Simulation summary

SCAN+rVV10 gives CrPS4 (C2/m) a unit cell volume (24 atoms) of 487.0 Å³.

DFT (LDA) predicts that Mo3Ag (P4/mmm) has a unit cell volume (4 atoms) of 61.48 Å³.

DFT-HSE06 gives MnFePt2Ni4 (C222) a unit cell volume of 209.5 Å³ and a number of formula units Z of 2.

DFT-PBEsol gives As3Ga2AlN6 (Cm) a unit cell volume (24 atoms) of 320.5 Å³.

DFT-PBEsol gives SrRh2S6 (P-31m) a unit cell volume (Z = 1) of 173.9 Å³.

DFT-PBEsol predicts that LiNbO3 (C2/m) has a unit cell volume (20 atoms) of 238.9 Å³.

DFT-r2SCAN gives NiPt3 (P6_3/mmc) a unit cell volume (Z = 2) of 115.6 Å³ and a volume per atom of 14.45 Å³.

DFT-r2SCAN predicts that vacancy-ordered double perovskite Rb2HfCl6 (Fm-3m) has a unit cell volume of 1058 Å³ and a number of atoms in the cell of 36.

r2SCAN+rVV10 gives WMoO6 (P-6) a unit cell volume of 360.0 Å³ and a number of formula units Z of 3.

DFT-r2SCAN gives CsK3NiO4 (Cm) a unit cell volume (18 atoms) of 347.3 Å³.

DFT-r2SCAN predicts that Mo15S19 (P63/m) has a unit cell volume (68 atoms) of 1416 Å³.

rSCAN predicts that W2MoGeSi5 (I4mm) has a unit cell volume of 245.9 Å³ and a number of formula units Z of 2.